DFT results

Crystal  Space group  Functional  Remark  Magnetic moment [μB/formula unit]
CaOs2B2  Fdd2  r2SCAN meta-GGA  -  0.00
Ag2RhHfO5  P1  r2SCAN meta-GGA  the magnetic order is undecided  0.83
AgGaV2O7  P21/c  HSE06 hybrid DFT  -  0.00
Ti4VCN4  R3m  r2SCAN meta-GGA  -  0.00
Ag3PS4  I-42m  HSE06+D3  -  0.00
CrZn12  Im-3  optB88-vdW  not the ground state  2.39
LaPd3H  Pm-3m  r2SCAN meta-GGA  -  0.00
Ti6NbIn  Pm-3  r2SCAN meta-GGA  -  0.00
K3MnO3  P-1  r2SCAN meta-GGA  -  0.00
Ba2GdBiO6  P21/c  DFT (PBE)  -  0.00
YNi3Mn4O12  Im-3  r2SCAN meta-GGA  -  7.0
TaMoTe4  Pmn21  r2SCAN+rVV10  -  0.00
Ca2SnC6O6N6  R-3  r2SCANh  -  0.00
La2PdO5  I4/m  r2SCAN meta-GGA  -  2.0
Ca8Y7Bi8AlSe32  Cm  HSEsol  -  0.00
CsScF3  R-3m  r2SCAN+rVV10  -  0.00